r2SCAN+U+rVV10 run on Ti2NbCl6 (P-31m, No. 162) finished: unit cell volume = 203.0 Å³, number of formula units Z = 1
PBEsol run on Ge3Si3C8 (R3m, No. 160) finished: unit cell volume (hexagonal axes) = 437.7 Å³, number of atoms in the cell = 42
r2SCAN+rVV10 run on ScAs3S6 (P1) finished: unit cell volume (Z = 8) = 1982 Å³
r2SCAN+U run on LiMnO2 (C2/c, No. 15) finished: unit cell volume = 147.8 Å³, number of atoms in the cell = 16
r2SCAN run on YZn2Al (Fm-3m, No. 225) finished: unit cell volume (16 atoms) = 289.8 Å³, volume per atom = 18.11 Å³
r2SCAN+rVV10 run on CrP2N5 (P21/c, No. 14) finished: unit cell volume = 359.0 Å³, number of formula units Z = 4, volume per atom = 11.22 Å³
HSE06 run on Cs2As3 (Fmmm, No. 69) finished: unit cell volume (Z = 8) = 1644 Å³, volume per atom = 41.10 Å³
SevenNet-l3i5 (machine-learned potential) run on TaPd5 (Cmmm) finished: unit cell volume = 189.0 Å³, number of formula units Z = 2, volume per atom = 15.75 Å³
MACE-MPA-0 (machine-learned potential) run on high-temperature La2WO6 finished: unit cell volume (54 atoms) = 835.1 Å³
AM05 run on Au finished: unit cell volume (4 atoms) = 68.91 Å³
PET-OMAD-S (machine-learned potential) run on Na4Rh2HgSi (R3m) finished: unit cell volume (hexagonal axes, 24 atoms) = 426.7 Å³
PBEsol run on β-AgI (P63mc, No. 186) finished: unit cell volume (Z = 2) = 134.6 Å³
r2SCAN run on BiNbS2 (R3m, No. 160) finished: unit cell volume (hexagonal axes) = 1052 Å³, number of formula units Z = 12, volume per atom = 21.92 Å³
PET-MAD-S 1.6 (machine-learned potential) run on AuAgI2 (R3m, No. 160) finished: unit cell volume (hexagonal axes) = 417.0 Å³, number of atoms in the cell = 12
r2SCAN+rVV10 run on In3AsSe2 (I4/mmm, No. 139) finished: unit cell volume (12 atoms) = 285.6 Å³
LDA+U run on Ba2TiSnO6 (Amm2, No. 38) finished: unit cell volume = 262.9 Å³, number of formula units Z = 2
HSEsol run on La2O2(SO4) (C2/c, No. 15) finished: unit cell volume (Z = 4) = 480.6 Å³
PBEsol run on Ag3Pb3AuBi (Pmm2, No. 25) finished: unit cell volume (8 atoms) = 188.6 Å³
vdW-DF2 run on ZrIr2Zn (P4/mmm, No. 123) finished: unit cell volume (Z = 1) = 67.76 Å³
optB88-vdW run on Ti4Co7Ni (P2/m, No. 10) finished: unit cell volume (Z = 1) = 145.8 Å³
r2SCAN run on Pd2Au3Ag (C2/m, No. 12) finished: unit cell volume (12 atoms) = 199.1 Å³
AM05 run on TiPtNiGa (F-43m, No. 216) finished: unit cell volume (16 atoms) = 218.8 Å³
r2SCAN+rVV10 run on marcasite-type OsSb2 finished: unit cell volume (Z = 2) = 128.7 Å³, volume per atom = 21.45 Å³
PBEsol run on Ti2PtNiSi2 (Pmn21, No. 31) finished: unit cell volume (Z = 2) = 164.6 Å³